First-principles data

OFR2 predicts that Na2CdSnS4 (C2) has a V/N of 26.0 Å³ per atom.

r²SCAN predicts that LaRhPdGa2 (P4/nmm) has a hyperbolic window width of 0.00 eV and an average interband contribution to Im(ε) in the 800–2500 nm range of 44.

r2SCAN+rVV10 gives C11H12Cl3N2O2PS (P-1) an enthalpy of formation of -0.25 eV atom⁻¹.

HSE06 gives O vacancy in InAlO3 (P63/mmc) (site 4f at 1/3 2/3 0.09) (remark: further charges may be stable) an E(2+/+) - E_VBM of 2.47 eV, an E_CBM - E(2+/+) of 1.58 eV, an E(+/0) - E_VBM of 2.72 eV and an E_CBM - E(+/0) of 1.34 eV.

r2SCAN+U gives CaMg30VO32 (P4/mmm) a density of states effective mass for electrons of 0.26 mₑ, a Nc at 300 K of 3.3e+18 cm⁻³, an energy distance to the next-lowest conduction band with the same spin orientation of 1.56 eV, an opposite-spin CB edge relative to the overall CB minimum of 0.05 eV, a hole density-of-states effective mass of 20 mₑ and a valence band effective density of states Nv at 300 K of 2.2e+21 cm⁻³.

HSE06 predicts that the point defect N_Si in alpha-Si3N4 (site 6c at 0.08 0.51 0) (remark: further charges may be stable) has an E(2-/3-) - E_VBM of 4.26 eV and an E_CBM - E(2-/3-) of 1.87 eV.

r2SCAN+rVV10 gives Mg2Ga2Te2S3 (P-3m1) (at 300 K) a median phonon mean free path for heat conduction of 30 nm, a median group velocity of heat-carrying phonons of 2.1 km s⁻¹ and a median lifetime of heat-carrying phonons of 15 ps.

r²SCAN gives Zr2CAs (P6_3/mmc) an enthalpy of formation of -1.14 eV atom⁻¹.

r²SCAN gives Sr2PdPt (P4/mmm) an unsigned quadrupole coupling constant (QCC) of Pd of 7.31 MHz and a position of the highest-frequency peak in the palladium NQR spectrum of 2.19 MHz.

r2SCAN + SOC gives holes in YCu4In (F-43m) (remark: The undoped crystal's own electrons and holes change the coefficient by 10 μV/K or more up to 10²⁰ per cm³ at 300 K, up to 10²¹ at 600 K and up to 10²¹ at 900 K, and the second set's often at heavier doping and lower temperature too. Those values hang on the overlap, and on giving electrons and holes the same relaxation time. r2SCAN can close a real gap. HSE06 gives these bands no gap) a S (300 K, doping 1e+18 cm⁻³) of 13 uV/K, a S (300 K, doping 1e+19 cm⁻³) of 17 uV/K, a S (300 K, doping 1e+20 cm⁻³) of 46 uV/K and a S (300 K, doping 1e+21 cm⁻³) of 57 uV/K.

r²SCAN gives a nearest-neighbor Cd_In–Cd_In pair in zinc-blende InP (F-43m) a binding energy Eb (> 0 is attractive) for (Cd_In–Cd_In)^{2-} formed from Cd_In^{-} + Cd_In^{-} of -0.29 eV.

r2SCAN + SOC predicts that electrons in Ca4Bi6O13 (Amm2) has a S (300 K, doping 1e+18 cm⁻³) of -542 uV/K, a S (300 K, doping 1e+19 cm⁻³) of -343 uV/K, a S (300 K, doping 1e+20 cm⁻³) of -145 uV/K and a S (300 K, doping 1e+21 cm⁻³) of -23 uV/K.

LDA predicts that La2CuAu3Sn4 (P-4m2) (remark: doubtful: it includes the strain energy of another functional's geometry) has an enthalpy of formation of -0.61 eV atom⁻¹.

r²SCAN gives a 2D slab of VOCl (+1.2% biaxial strain in its plane) an ionization potential (IP) of 5.84 eV.

G0W0@r2SCAN+U with spin-orbit coupling predicts that Cu2Cd3O5 (C2/c) (start: r²SCAN+U) has a conduction-band-edge exchange splitting ΔEex (G₀W₀/r²SCAN+U, with SOC) of 0.20 eV.

r²SCAN predicts that MnAlPb (P4/nmm) has an electronic density of states near the Fermi level (within about 0.2 eV) of 0.523 states/eV per atom, a near-EF spin polarization of -30.82 % and a highest spin moment of any atom of 3.060 μB.